## AlAs2Li3Mo2O14 (space group P-1)
r²SCAN results
root-mean-square displacement of Li along one axis at 298 K: 0.164 angstrom
root-mean-square displacement of Al along one axis at 298 K: 0.070 angstrom
root-mean-square displacement of Mo along one axis at 298 K: 0.067 angstrom
root-mean-square displacement of As along one axis at 298 K: 0.065 angstrom
root-mean-square displacement of O along one axis at 298 K: 0.090 angstrom

## GaIn3N3As (space group P3m1)
SevenNet-l3i5 (machine-learned potential) results
ΔHf: 0.1 eV atom⁻¹

## SeO2 (space group P212121), at 300 K
r2SCAN+rVV10 results
phonon frequency below which 50% of the heat is carried for a grain size of 100 nm: 54 cm-1
phonon frequency below which 90% of the heat is carried for a grain size of 100 nm: 487 cm-1

## HoRb3Sm2Te6 (space group C2/m)
HSE results
remark: 4f levels left out
theoretical energy band gap: 1.9 eV

## C3F6 (space group P-1)
DFT-LDA results
theoretical energy band gap: 4.9 eV

## Ag2V (space group Cmcm)
r²SCAN results
remark: not the ground state; doubtful
ΔHf: 0.3 eV atom⁻¹

## H6SrTi2 (space group P-1)
r2SCAN+rVV10 results
cell volume per atom: 11 Å3/atom

## SmRu2 (space group P63/mmc), (0001) surface, ending in half a plane of Ru over Sm
r²SCAN results
remark: 4f moments left out
local magnetic moment of the topmost Ru atoms: 0.02 μB

## LaMg3H8 (space group Pm-3m)
r²SCAN results
ΔHf: -0.3 eV atom⁻¹

## LiMn2In (space group F-43m)
r²SCAN results
bulk modulus B: 60 GPa

## VW (space group Imma)
r²SCAN results
unscreened free-carrier plasma energy ħω_p: 6.60 eV
minimum unscreened plasma energy over polarizations: 5.83 eV
localized surface plasmon resonance quality factor −ε1/ε2 at 633 nm: 0.06
solar absorptivity of the opaque material: 35 %
visible light transmission (VLT) through a 10 nm film: 18 %
hyperbolic spectral bandwidth Δ(ħω): 0.00 eV

## Ir2LaSi2 (space group I4/mmm)
r²SCAN results
root-mean-square band velocity at EF: 6.17 10⁵ m/s
ħω_p,a: 3.32 eV
b-axis plasma frequency: 3.32 eV
plasma frequency ωp along c: 5.30 eV